Computed values

| Compound | Symmetry | Case | experiment | Theory | Remark | Result |
|---|---|---|---|---|---|---|
| CaV2O5 | P2_1/m, No. 11 | substitutional lithium impurity at the calcium site, substitution level 1/4 | - | HSE | doubtful | calculated largest spacing between adjacent energy levels near the Fermi level 2.252 eV; total magnetization of the cell 0.000 μB; largest atomic spin magnetic moment 0.686 μB |
| CaAg2ZnIn | Imm2 | - | - | r²SCAN | - | unscreened Drude plasma energy 6.20 eV; lowest principal unscreened plasma frequency 6.13 eV; lowest-energy plasmon 10.06 eV; quasi-static Q_LSPR (−ε1/ε2) at 633 nm 1.3; fraction of incident sunlight absorbed by an opaque specimen 25 %; visible light transmission (VLT) through a 10 nm film 35 % |
| YAuTe2 | Cm, No. 8 | - | - | r²SCAN+rVV10 | - | electron effective mass mn* (density of states) 1.7 m0; conduction-band effective DOS at 300 K 5.7e+19 per cm³; energy distance from the lowest conduction band to the next 0.41 eV; effective mass of a hole (m*h) 0.51 m0; hole density-of-states effective mass 1.1 m0; valence band effective density of states Nv at 300 K 2.8e+19 per cm³ |
| FrVN2 | Fd-3m | - | - | r²SCAN | - | V 3d orbital occupancy per atom 3.2; vanadium 3d band centre (filled states only, valence band top at zero) -3.34 eV; N 2p orbital occupancy per atom 4.1; nitrogen 2p band centre (filled states only, valence band top at zero) -2.69 eV |
| Pb4Ge7C5 | Pm | - | - | r²SCAN | - | atomic volume 19.9 Å³/atom |
| NaErO2 | C2/c, No. 15 | hydrogen interstitial, at the allowed chemical potentials that minimize its formation energy | - | r²SCAN with HSE06 band edges | - | energy of formation for net charge +1 with the electron chemical potential at the VBM -1.68 eV; energy of formation for net charge 0 with the electron chemical potential at the VBM 3.34 eV; energy of formation for net charge -1 with the electron chemical potential at the VBM 6.39 eV |
| Sc2HfCu4Si4 | Immm, No. 71 | - | - | r²SCAN | - | dip position in the reflection spectrum 670 nm; reflectance at the local minimum of the reflection spectrum 46 % |
| Zn4TeSe2S | I-42m, No. 121 | - | - | r²SCAN | without LO-TO splitting | top zone-centre optical mode 291 1/cm |
| delafossite CuCrO2 | - | - | band gap = 3.2 eV | PBE0 | - | calculated band gap Eg 4.05 eV |
| LiFeBO3 | P1, No. 1 | - | - | r²SCAN+U | - | electron effective mass mn* (density of states) 0.59 m0; conduction-band effective DOS at 300 K 1.1e+19 per cm³; splitting between the lowest CB and the next like-spin CB 0.26 eV; separation between the spin-up and spin-down conduction band minima 0.06 eV; hole density-of-states effective mass 28 m0; valence band effective density of states Nv at 300 K 3.7e+21 per cm³ |
| YMg4Au2 | P42/mnm | - | - | r²SCAN | - | unscreened Drude plasma energy 4.62 eV; lowest principal unscreened plasma frequency 4.07 eV; lowest-energy plasmon 11.49 eV; quasi-static Q_LSPR (−ε1/ε2) at 633 nm 1.2; fraction of incident sunlight absorbed by an opaque specimen 27 %; visible light transmission (VLT) through a 10 nm film 32 % |
| Y3Rh | Pnma, No. 62 | - | - | r²SCAN | - | ρλ along the worst axis 33.4 ×10⁻¹⁶ Ω m²; degree of spin polarization of the current 0.0 % |
| vertical ZrSe3/GaS heterostructure of monolayers | - | - | - | r²SCAN+rVV10 with HSE06 band edges | this method failed a lab check: barrier for holes | valence band lineup (GaS measured from ZrSe3) -1.043 eV |
| CeZrF7 | P21 | - | - | r²SCAN+U | - | spontaneous polarization 0.6 μC/cm2; upper bound on the polarization switching barrier 2.3 meV/atom |
| film of monoclinic HfZrO4(001) [ferroelectric hafnia (100)] on rhombohedral Sb2TeSe2(0001) | - | - | - | r²SCAN+rVV10 | - | interface separation energy 0.32 J/m2; smallest cross-interface atomic separation 3.23 Å |
| alpha-GaPO4 | P3121 | - | - | DD-r²SCANH with spin-orbit coupling | - | energy by which the lowest direct gap exceeds the band gap with the DD-r2SCANH functional 0.12 eV |